C10H24N2O4 [No. 12] by r2SCAN+rVV10 -> density of states effective mass for electrons 5.2 m_0, effective density of states in the conduction band at room temperature 3e+20 cm⁻³, CB1–CB2 separation 0.81 eV, hole effective mass mp* 5.9 m_0, density-of-states mass md* for holes 14 m_0, VB effective density of states at room temperature 1.3e+21 cm⁻³
barium cerium zirconium oxide Ba4CeZr3O12 [No. 229] by r2SCAN -> density of states effective mass for electrons 17 m_0, effective density of states in the conduction band at room temperature 1.8e+21 cm⁻³, CB1–CB2 separation 0.30 eV, hole effective mass mp* 2.4 m_0, density-of-states mass md* for holes 14 m_0, VB effective density of states at room temperature 1.4e+21 cm⁻³